crystal & space group & method & elastic constant C$_{44}$ [GPa] & elastic constant C$_{55}$ [GPa] & elastic constant C$_{66}$ [GPa] \\
\hline
orthorhombic Sr$_{2}$Zn$_{3}$Si & Fmmm & DFT (r2SCAN) & 37.6 & 28.7 & 32.6 \\
orthorhombic ScIn$_{2}$S$_{4}$ & Imma & DFT (r2SCAN) & 14.9 & 27.8 & 13.0 \\